{"compound": "BaMgGa2Al", "space_group": "I-4m2", "method": "r2SCAN meta-GGA", "mean Bader charge (Ba) [e]": 1.17, "mean Bader charge (Mg) [e]": 1.43, "mean Bader charge (Ga) [e]": -1.48, "mean Bader charge (Al) [e]": 0.35}
{"compound": "SrS3", "space_group": "Aea2", "method": "r2SCAN+rVV10", "mean Bader charge (Sr) [e]": 1.56, "mean Bader charge (S) [e]": -0.52}
{"compound": "C10H14Cl2CoN2O2", "space_group": "P-1", "method": "r2SCAN+rVV10", "mean Bader charge (N) [e]": -1.34, "mean Bader charge (H) [e]": 0.24, "mean Bader charge (Co) [e]": 1.36, "mean Bader charge (C) [e]": 0.20, "mean Bader charge (O) [e]": -1.24, "mean Bader charge (Cl) [e]": -0.73}
{"compound": "ZrNbO4", "space_group": "C2/m", "method": "r2SCAN meta-GGA", "mean Bader charge (Zr) [e]": 2.63, "mean Bader charge (Nb) [e]": 2.47, "mean Bader charge (O) [e]": -1.28}
{"compound": "CaBi2O4", "space_group": "R3m", "method": "r2SCAN meta-GGA", "mean Bader charge (Ca) [e]": 1.60, "mean Bader charge (Bi) [e]": 1.85, "mean Bader charge (O) [e]": -1.33}
{"compound": "Sc8CoZn2", "space_group": "C2/m", "method": "r2SCAN meta-GGA", "mean Bader charge (Sc) [e]": 1.14, "mean Bader charge (Co) [e]": -3.64, "mean Bader charge (Zn) [e]": -2.74}
{"compound": "Sr2ScWO6", "space_group": "P-1", "method": "r2SCAN+U", "mean Bader charge (Sr) [e]": 1.63, "mean Bader charge (Sc) [e]": 2.09, "mean Bader charge (W) [e]": 2.86, "mean Bader charge (O) [e]": -1.37}
{"compound": "SrCa2AgN", "space_group": "P4/mmm", "method": "r2SCAN+rVV10", "mean Bader charge (Sr) [e]": 1.29, "mean Bader charge (Ca) [e]": 1.32, "mean Bader charge (Ag) [e]": -1.86, "mean Bader charge (N) [e]": -2.06}
{"compound": "C5H8BF3N2", "space_group": "P21/m", "method": "r2SCAN+rVV10", "mean Bader charge (C) [e]": 0.40, "mean Bader charge (H) [e]": 0.11, "mean Bader charge (B) [e]": 2.42, "mean Bader charge (N) [e]": -1.33, "mean Bader charge (F) [e]": -0.86}
{"compound": "WCrB2", "space_group": "I41md", "method": "r2SCAN meta-GGA", "mean Bader charge (W) [e]": 0.79, "mean Bader charge (Cr) [e]": 0.88, "mean Bader charge (B) [e]": -0.84}
{"compound": "Sr2GeSi2", "space_group": "C2/m", "method": "r2SCAN meta-GGA", "mean Bader charge (Sr) [e]": 1.34, "mean Bader charge (Ge) [e]": -0.90, "mean Bader charge (Si) [e]": -0.89}
{"compound": "K3Ba3IrO8", "space_group": "R-3m", "method": "r2SCAN meta-GGA", "mean Bader charge (K) [e]": 0.83, "mean Bader charge (Ba) [e]": 1.53, "mean Bader charge (Ir) [e]": 2.33, "mean Bader charge (O) [e]": -1.18}